Q: What does r2SCAN give for HfZrRh [P4/mmm, #123]?
A: The nearest neighbours (Hf–Rh) is 2.83 Å and the nearest neighbours (Zr–Rh) is 2.85 Å.

Task: estimate the SevenNet-0 (machine-learned potential) result for Sr$_{3}$Ta$_{2}$O$_{3}$S$_{4}$ [P6$_{3}$, #173].
Answer: energy of formation -2.16 eV/atom

Q: What does r2SCAN give for Nb3WCr8 [P3m1]?
A: The log moment slope with log volume is 33.8 and the hydrostatic bulk modulus is 202 GPa.

Q: What does r2SCAN+rVV10 give for ordered SrBr$_{1.6}$Cl$_{0.4}$ [P4/n, #85]?
A: The elastic constant (C11) is 60.3 GPa, the elastic constant (C12) is 24.9 GPa, the elastic constant (C13) is 20.3 GPa, the elastic constant (C33) is 38.8 GPa, the elastic constant (C44) is 15.6 GPa and the elastic constant (C66) is 18.7 GPa.

Task: estimate the HSE06 result for MnPtO$_{4}$ [I4$_{1}$md, #109].
Answer: theoretical least direct gap 1.57 eV

Task: estimate the PBE0 result for a N–S defect pair (N$_\text{O}$–S$_\text{O}$) in monoclinic hafnium oxide [P2$_{1}$/c, #14] (remark: the host may rearrange around N_O–S_O(+3); a level of N_O–S_O may be missing).
Answer: transition level above valence band (+3/+1) 2.17 eV

Task: estimate the r2SCAN+rVV10 result for CsRb$_{2}$I$_{2}$Br [I4/mmm, #139].
Answer: quadrupole coupling size (Rb) 0.481 MHz, highest NQR line (Rb) 0.240 MHz, field gradient Vzz (I) -1.04 ×10²¹ V/m², field gradient's asymmetry (I) 0.00, quadrupole coupling size (I) 17.4 MHz and highest NQR line (I) 5.21 MHz

Q: What does r2SCAN give for Sc$_{5}$Mg$_{4}$Au [P4/mmm, #123]?
A: The states at the Fermi level per eV per atom of its element (Sc 3d) is 1.12 and the states at the Fermi level per eV per atom of its element (Au 5d) is 0.076.

Q: What does LDA (VWN) give for Zr$_{2}$MoRh [Fm$\bar{3}$m, #225] (remark: doubtful)?
A: The density of states within about 0.4 eV of the Fermi level is 0.875 states/eV per atom.

Q: What does r2SCAN give for YIr [Cmcm, #63]?
A: The spin polarisation of the current, negative for the minority spin is 0.00 %, the lowest plasma frequency of any direction is 1.53 eV, the highest plasma frequency of any direction is 2.70 eV, the resistivity times mean free path is 52.1 10⁻¹⁶ Ω m², the resistivity times mean free path, along the best axis is 31.7 10⁻¹⁶ Ω m² and the resistivity times mean free path, along the worst axis is 83.0 10⁻¹⁶ Ω m².

Q: What does r2SCAN give for ilmenite-type LiAsO3 [R-3]?
A: The shear modulus is 53.3 GPa, the Young's modulus is 137 GPa, the Poisson ratio is 0.28, the density is 4.54 g/cm³, the hydrostatic bulk modulus is 88.5 GPa and the universal anisotropy index is 5.8.
Experiment gives LiAsO3 (C2/c) a density of 3.66 g/cm³ (single crystal, pycnometry).

Task: estimate the r2SCAN result for Cd3Hg2Zn3S8 [P3m1] (at 4.5 GPa).
Answer: volume 21.9 Å³/atom

Task: estimate the HSE06+SOC result for Y3In3HfSe8 [R-3m].
Answer: undoped conductivity over relaxation time (300 K) 1.4e-05 ×10¹⁸ per Ω m s, undoped conductivity over relaxation time (600 K) 0.013 ×10¹⁸ per Ω m s and undoped conductivity over relaxation time (900 K) 0.15 ×10¹⁸ per Ω m s

Q: What does r2SCAN give for YSc8 [I4/mmm]?
A: The field gradient Vzz (Y) is -0.26 ×10²¹ V/m² and the field gradient's asymmetry (Y) is 0.00.

Q: What does Boltzmann equation in the hybrid HSE06 give for CrSnSbO$_{6}$ [P4$_{2}$nm, #102] (remark: without scattering by spins)?
A: The ratio of the best direction's lattice thermal conductivity to the worst's at 300 K by the Boltzmann equation in HSE06 is 1.25, the lattice thermal conductivity in its worst direction at 300 K by the Boltzmann equation in HSE06 is 32.29 W/(m K) and the mean lattice thermal conductivity in HSE06 at 300 K is 34.97 W/(m K).

Q: What does r2SCAN+rVV10 give for Cs$_{3}$NaCu$_{2}$Cl$_{6}$ [P$\bar{3}$m1, #164]?
A: The energy above hull is 96 meV/atom, the cohesive energy is 3.30 eV/atom and the density is 2.98 g/cm³.